First-principles data

Within r²SCAN, Sc4MgHfOs4 (P4/m, No. 83) is found to have a cell volume V of 182.9 Å³ and a number of formula units Z of 1. Within EAM (force field), Ta2WCo12 (I4/m) is found to have a cell volume V (Z = 2) of 364.0 Å³ and a volume per atom of 12.13 Å³. SrS3 (P-421m) was studied in PBEsol, where its cell volume V equals 170.3 Å³ and its number of atoms in the cell equals 8. WSi2 (Fddd) was studied in r²SCAN, where its cell volume V (24 atoms) equals 320.5 Å³. La4FeSb2S10 (Pbcm) was studied in r²SCANh, where its cell volume V (Z = 4) equals 1550 Å³. Li3CdIr4Rh4Al4 (P-43m, No. 215) was studied in SevenNet-0 (machine-learned potential), where its cell volume V (Z = 1) equals 219.6 Å³. Nb4Pd (Fmmm) was studied in r²SCAN, where its cell volume V (20 atoms) equals 345.6 Å³ and its volume per atom equals 17.28 Å³. Within rigid-ion Morse (force field), Mg3CoSi2O8 (Pmc21, No. 26) is found to have a cell volume V of 296.7 Å³ and a number of formula units Z of 2. KRbMgZn2Se4 (Cm, No. 8) was studied in SevenNet-l3i5+D3(BJ) (machine-learned potential), where its cell volume V equals 452.3 Å³ and its number of formula units Z equals 2. Within PBEsol, Hf4AgSnN2 (P-6m2, No. 187) is found to have a cell volume V of 127.9 Å³ and a number of formula units Z of 1. Within r²SCAN+rVV10, Rb2ZrBr6 (I4/m) is found to have a cell volume V of 596.2 Å³, a number of formula units Z of 2 and a volume per atom of 33.12 Å³. Cs3KAu2AsP (Pm, No. 6) was studied in HSE06, where its cell volume V equals 281.3 Å³ and its number of formula units Z equals 1. Within PBEsol, HfWO4 (Cmmm, No. 65) is found to have a cell volume V of 142.2 Å³ and a number of atoms in the cell of 12. BPF6 (Cm, No. 8) was studied in r²SCAN+rVV10, where its cell volume V (16 atoms) equals 240.5 Å³. ZrRu2SiGe (I4mm, No. 107) was studied in MS-PBEl, where its cell volume V (Z = 2) equals 160.2 Å³ and its volume per atom equals 16.02 Å³. Within r²SCAN, rock-salt barium monoselenide is found to have a cell volume V of 293.7 Å³ and a number of atoms in the cell of 8. Within r²SCAN+D4, HgIBr (Pnma) is found to have a cell volume V of 438.4 Å³ and a number of atoms in the cell of 12. Within PBEsol, CuBSSe (I212121, No. 24) is found to have a cell volume V of 241.1 Å³ and a number of atoms in the cell of 16. Within PBEsol, platinum monoboride (P63/mmc, No. 194) is found to have a cell volume V of 43.36 Å³ and a number of atoms in the cell of 4. Sc5MgCoRu (Cm, No. 8) was studied in r²SCAN, where its cell volume V equals 643.5 Å³ and its number of formula units Z equals 4. Within r²SCAN, tungsten(VI) chloride (R-3, No. 148) is found to have a cell volume V (hexagonal axes, Z = 3) of 585.9 Å³ and a volume per atom of 27.90 Å³. aluminium antimonate (Pnc2, No. 30) was studied in HSE06, where its cell volume V equals 120.2 Å³, its number of atoms in the cell equals 12 and its volume per atom equals 10.02 Å³. Within HSE06, La24Al7RhO48 (Cm) is found to have a cell volume V (160 atoms) of 2490 Å³. CaPd2As2 (I4/mmm, No. 139) was studied in rSCAN, where its cell volume V equals 189.2 Å³ and its number of atoms in the cell equals 10.